Computed values

Calculations on Cu2CdB2O6 (P21/c) with r²SCAN yield a 44 component of the elastic stiffness tensor in Voigt notation of 68.7 GPa, a 55 component of the elastic stiffness tensor in Voigt notation of 45.9 GPa, a 66 component of the elastic stiffness tensor in Voigt notation of 30.4 GPa, a 15 component of the elastic stiffness tensor in Voigt notation of 27.2 GPa, a 25 component of the elastic stiffness tensor in Voigt notation of 24.4 GPa and a 35 component of the elastic stiffness tensor in Voigt notation of 61.7 GPa. With r²SCAN+rVV10, we obtain for C$_{12}$H$_{12}$Cl$_{3}$N$_{2}$Sb (P$\bar{1}$) a 24 component of the elastic stiffness tensor in Voigt notation of 0.9 GPa, a 25 component of the elastic stiffness tensor in Voigt notation of -1.1 GPa, a 26 component of the elastic stiffness tensor in Voigt notation of 16.1 GPa, a 34 component of the elastic stiffness tensor in Voigt notation of 0.1 GPa, a 35 component of the elastic stiffness tensor in Voigt notation of -0.2 GPa and a 36 component of the elastic stiffness tensor in Voigt notation of -3.7 GPa. With r²SCAN+rVV10, we obtain for ordered InSn$_{0.5}$Ge$_{0.5}$Te$_{2}$ (P2/m) a 11 component of the elastic stiffness tensor in Voigt notation of 74.7 GPa, a 12 component of the elastic stiffness tensor in Voigt notation of 33.1 GPa, a 13 component of the elastic stiffness tensor in Voigt notation of 40.3 GPa, a 22 component of the elastic stiffness tensor in Voigt notation of 75.0 GPa, a 23 component of the elastic stiffness tensor in Voigt notation of 40.8 GPa and a 33 component of the elastic stiffness tensor in Voigt notation of 67.8 GPa. With r²SCAN, we obtain for Ca6 Mg5 Zn1 (Cmmm) a 44 component of the elastic stiffness tensor in Voigt notation of 28.8 GPa, a 55 component of the elastic stiffness tensor in Voigt notation of 28.5 GPa and a 66 component of the elastic stiffness tensor in Voigt notation of 6.5 GPa. With r²SCAN, we obtain for Ga1 P1 Sc4 Se2 (P2/m) a 11 component of the elastic stiffness tensor in Voigt notation of 146 GPa, a 12 component of the elastic stiffness tensor in Voigt notation of 46.8 GPa, a 13 component of the elastic stiffness tensor in Voigt notation of 53.0 GPa, a 22 component of the elastic stiffness tensor in Voigt notation of 148 GPa, a 23 component of the elastic stiffness tensor in Voigt notation of 57.9 GPa and a 33 component of the elastic stiffness tensor in Voigt notation of 142 GPa. Calculations on Ca3Au (Cmcm) with r²SCAN yield a 11 component of the elastic stiffness tensor in Voigt notation of 43.6 GPa, a 12 component of the elastic stiffness tensor in Voigt notation of 23.1 GPa, a 13 component of the elastic stiffness tensor in Voigt notation of 24.4 GPa, a 22 component of the elastic stiffness tensor in Voigt notation of 36.3 GPa, a 23 component of the elastic stiffness tensor in Voigt notation of 16.6 GPa and a 33 component of the elastic stiffness tensor in Voigt notation of 35.9 GPa. Calculations on C1 Re2 (P6$_{3}$/mmc) with r²SCAN yield a 11 component of the elastic stiffness tensor in Voigt notation of 768 GPa, a 12 component of the elastic stiffness tensor in Voigt notation of 235 GPa, a 13 component of the elastic stiffness tensor in Voigt notation of 211 GPa, a 33 component of the elastic stiffness tensor in Voigt notation of 996 GPa and a 44 component of the elastic stiffness tensor in Voigt notation of 266 GPa. With r²SCAN, we obtain for Al1 Rh2 Ti6 (C2/m) a 44 component of the elastic stiffness tensor in Voigt notation of 71.0 GPa, a 55 component of the elastic stiffness tensor in Voigt notation of 60.4 GPa, a 66 component of the elastic stiffness tensor in Voigt notation of 82.6 GPa, a 15 component of the elastic stiffness tensor in Voigt notation of -5.0 GPa, a 25 component of the elastic stiffness tensor in Voigt notation of -7.9 GPa and a 35 component of the elastic stiffness tensor in Voigt notation of 2.9 GPa. With r²SCAN, we obtain for Sr3Au2Al4 (C2/m) a 11 component of the elastic stiffness tensor in Voigt notation of 71.9 GPa, a 12 component of the elastic stiffness tensor in Voigt notation of 35.9 GPa, a 13 component of the elastic stiffness tensor in Voigt notation of 36.1 GPa, a 22 component of the elastic stiffness tensor in Voigt notation of 91.4 GPa, a 23 component of the elastic stiffness tensor in Voigt notation of 36.0 GPa and a 33 component of the elastic stiffness tensor in Voigt notation of 69.5 GPa. With r²SCAN, we obtain for Ti(PO4)F (C2/c) a 46 component of the elastic stiffness tensor in Voigt notation of -6.3 GPa. With r²SCAN, we obtain for Mn1 Ti2 Zr1 (P4/mmm) a 11 component of the elastic stiffness tensor in Voigt notation of 247 GPa, a 12 component of the elastic stiffness tensor in Voigt notation of 77.1 GPa, a 13 component of the elastic stiffness tensor in Voigt notation of 85.9 GPa, a 33 component of the elastic stiffness tensor in Voigt notation of 167 GPa, a 44 component of the elastic stiffness tensor in Voigt notation of 33.6 GPa and a 66 component of the elastic stiffness tensor in Voigt notation of 44.7 GPa. Calculations on NiGa(BO3)2 (P-1) with r²SCAN+U yield a 45 component of the elastic stiffness tensor in Voigt notation of -0.2 GPa, a 46 component of the elastic stiffness tensor in Voigt notation of -5.9 GPa and a 56 component of the elastic stiffness tensor in Voigt notation of -16.8 GPa. With r²SCAN, we obtain for brannerite-type ZnV$_{2}$O$_{6}$ (C2/m) a 11 component of the elastic stiffness tensor in Voigt notation of 138 GPa, a 12 component of the elastic stiffness tensor in Voigt notation of 83.2 GPa, a 13 component of the elastic stiffness tensor in Voigt notation of 30.0 GPa, a 22 component of the elastic stiffness tensor in Voigt notation of 231 GPa, a 23 component of the elastic stiffness tensor in Voigt notation of 79.3 GPa and a 33 component of the elastic stiffness tensor in Voigt notation of 86.8 GPa. With r²SCAN, we obtain for ordered In$_{1.5}$Al$_{0.5}$O$_{3}$ (R$\bar{3}$) a 15 component of the elastic stiffness tensor in Voigt notation of 21.4 GPa. With r²SCAN, we obtain for Al1 Au3 Ca2 Ga4 (P$\bar{4}$m2) a 11 component of the elastic stiffness tensor in Voigt notation of 107 GPa, a 12 component of the elastic stiffness tensor in Voigt notation of 54.9 GPa, a 13 component of the elastic stiffness tensor in Voigt notation of 75.8 GPa, a 33 component of the elastic stiffness tensor in Voigt notation of 132 GPa, a 44 component of the elastic stiffness tensor in Voigt notation of 28.4 GPa and a 66 component of the elastic stiffness tensor in Voigt notation of 28.2 GPa. With r²SCAN, we obtain for Cu9 Na6 O32 P8 (P$\bar{1}$) a 45 component of the elastic stiffness tensor in Voigt notation of 2.3 GPa, a 46 component of the elastic stiffness tensor in Voigt notation of 5.5 GPa and a 56 component of the elastic stiffness tensor in Voigt notation of -6.3 GPa. Calculations on B2 Nb5 Sn1 (I4/mcm) with r²SCAN yield a 11 component of the elastic stiffness tensor in Voigt notation of 383 GPa, a 12 component of the elastic stiffness tensor in Voigt notation of 107 GPa, a 13 component of the elastic stiffness tensor in Voigt notation of 133 GPa, a 33 component of the elastic stiffness tensor in Voigt notation of 282 GPa, a 44 component of the elastic stiffness tensor in Voigt notation of 141 GPa and a 66 component of the elastic stiffness tensor in Voigt notation of 103 GPa. Calculations on MgZn2V3O8 (C2/m) with r²SCAN+U yield a 46 component of the elastic stiffness tensor in Voigt notation of 25.1 GPa. With r²SCAN+rVV10, we obtain for C$_{8}$H$_{8}$Cu$_{3}$Na$_{2}$O$_{16}$ (P$\bar{1}$) a 44 component of the elastic stiffness tensor in Voigt notation of 14.2 GPa, a 55 component of the elastic stiffness tensor in Voigt notation of 10.8 GPa, a 66 component of the elastic stiffness tensor in Voigt notation of 7.6 GPa, a 14 component of the elastic stiffness tensor in Voigt notation of 0.1 GPa, a 15 component of the elastic stiffness tensor in Voigt notation of -1.8 GPa and a 16 component of the elastic stiffness tensor in Voigt notation of -2.6 GPa. Calculations on Cu1 Ga1 La1 O5 Sr1 (Cc) with r²SCAN yield a 11 component of the elastic stiffness tensor in Voigt notation of 194 GPa, a 12 component of the elastic stiffness tensor in Voigt notation of 97.1 GPa, a 13 component of the elastic stiffness tensor in Voigt notation of 89.6 GPa, a 22 component of the elastic stiffness tensor in Voigt notation of 175 GPa, a 23 component of the elastic stiffness tensor in Voigt notation of 75.7 GPa and a 33 component of the elastic stiffness tensor in Voigt notation of 191 GPa. Calculations on Co1 Ir3 O12 Sr4 (P$\bar{1}$) with r²SCAN+U yield a 46 component of the elastic stiffness tensor in Voigt notation of -4.1 GPa. With r²SCAN, we obtain for S6 Sc3 Y2 (C2/m) a 46 component of the elastic stiffness tensor in Voigt notation of 22.1 GPa. With r²SCAN, we obtain for MnFe2AlC (C2/m) a 11 component of the elastic stiffness tensor in Voigt notation of 270 GPa, a 12 component of the elastic stiffness tensor in Voigt notation of 112 GPa, a 13 component of the elastic stiffness tensor in Voigt notation of 45.6 GPa, a 22 component of the elastic stiffness tensor in Voigt notation of 326 GPa, a 23 component of the elastic stiffness tensor in Voigt notation of 48.4 GPa and a 33 component of the elastic stiffness tensor in Voigt notation of 319 GPa. Calculations on Cu3AuS2 (P1) with r²SCAN yield a 11 component of the elastic stiffness tensor in Voigt notation of 114 GPa, a 12 component of the elastic stiffness tensor in Voigt notation of 51.2 GPa, a 13 component of the elastic stiffness tensor in Voigt notation of 67.6 GPa, a 22 component of the elastic stiffness tensor in Voigt notation of 62.4 GPa, a 23 component of the elastic stiffness tensor in Voigt notation of 64.1 GPa and a 33 component of the elastic stiffness tensor in Voigt notation of 115 GPa.